Calculated properties

LaMnOTe2 (C2/m) / PET-OMat-S (machine-learned potential) / cell volume (20 atoms): 470.5 Å³
NaGaGeSe4 (I-4) / B3LYP / conventional cell volume (14 atoms): 420.3 Å³ / volume per atom: 30.02 Å³
O5ReSb (I-4) / r2SCAN meta-GGA / cell volume V (Z = 8): 1045 Å³
BaP2Pt (P2/m) / MACE-MPA-0 (machine-learned potential) / volume of the unit cell: 94.46 Å³ / number of formula units Z: 1 / volume per atom: 23.62 Å³
lead selenide (PbSe) (Cmcm) / r2SCAN+rVV10 / volume of the conventional unit cell (Z = 4): 227.2 Å³
Pb3MoO6 (C2/m) / HSE06 hybrid DFT / unit cell volume: 310.8 Å³ / number of atoms in the cell: 20 / volume per atom: 15.54 Å³
Pd6SbSc (P4/mmm) / MACE-MPA-0 (machine-learned potential) / unit cell volume: 131.5 Å³ / number of formula units Z: 1
Co2Ni9Pt (P4/mmm) / EAM (force field) / unit-cell volume: 133.2 Å³ / number of formula units Z: 1
boron subphosphide (B6P) (R-3m) / DFT (PBE) / volume of the unit cell (hexagonal axes, Z = 6): 368.2 Å³
Zn4SSeTe2 (Cm) / DFT (PBEsol) / cell volume V: 388.6 Å³ / number of atoms in the cell: 16 / volume per atom: 24.29 Å³
AuHfIn (P4/nmm) / DFT (PBEsol) / unit cell volume: 123.5 Å³ / number of formula units Z: 2 / volume per atom: 20.59 Å³
alpha-Al2O3 (R-3c) / AM05 / cell volume (hexagonal axes, 30 atoms): 257.4 Å³
B2 YZn (Pm-3m) / DFT (PBEsol) / volume of the conventional unit cell (Z = 1): 43.67 Å³
WRh (Pmma) / PET-OMAD-S (machine-learned potential) / cell volume V: 57.78 Å³ / number of atoms in the cell: 4
BaAl2ZrSe6 (I-42m) / SevenNet-l3i5 (machine-learned potential) / conventional cell volume (20 atoms): 480.5 Å³ / volume per atom: 24.03 Å³
As2Ga3P (P63mc) / DFT (PBE) / cell volume (12 atoms): 272.7 Å³